- HfTaC2 (space group P4/mmm): GGA-PBE unit cell volume (4 atoms) 47.44 Å³
- ordered PbSe0.5S0.5 (space group P4/mmm): MACE-MPA-0 (machine-learned potential) cell volume (4 atoms) 115.3 Å³
- SrCa3Ir2Ag2N2 (space group Fmmm): r²SCAN+SOC cell volume V (40 atoms) 801.1 Å³
- Sc3PS2 (space group C2/m): PET-MAD-S 1.6 (machine-learned potential) unit cell volume 217.1 Å³, number of formula units Z 2, volume per atom 18.09 Å³
- ordered Mg0.75Hg0.25S (space group Cmmm): GGA-PBEsol unit cell volume 293.3 Å³, number of atoms in the cell 16
- GeV(BO3)2 (space group R-3): r²SCAN+U unit cell volume (hexagonal axes, Z = 3) 269.1 Å³
- La2CuSn6 (space group Amm2): SevenNet-l3i5 (machine-learned potential) cell volume 492.9 Å³, number of formula units Z 2, volume per atom 27.38 Å³
- A15 Mo3Ga: SevenNet-l3i5 (machine-learned potential) unit cell volume 123.3 Å³, number of atoms in the cell 8
- YMg5Pt (space group P4/mmm): GGA-PBEsol cell volume V 156.9 Å³, number of formula units Z 1
- ZnGaAsS (space group Pca2_1): HSE06+D3 unit cell volume (Z = 4) 330.4 Å³
- Be2SiSe4 (space group I-42m): r²SCAN volume of the unit cell 283.6 Å³, number of atoms in the cell 14
- Ba2CuTeO6 (space group C2/m): r²SCAN+D4 volume of the unit cell 563.6 Å³, number of formula units Z 4
- Ru2NiAl3 (space group P4/mmm): GGA-PBEsol unit cell volume (Z = 1) 76.51 Å³
- BeGeBi2 (space group R3m): GGA-PBEsol cell volume V (hexagonal axes, Z = 3) 334.2 Å³
- CsCdCl3 (space group R-3m): SevenNet-0 (machine-learned potential) unit cell volume (hexagonal axes) 1441 Å³, number of formula units Z 9, volume per atom 32.01 Å³
- KNi2In9 (space group P6/mmm): GGA-PBEsol unit-cell volume 281.8 Å³, number of atoms in the cell 12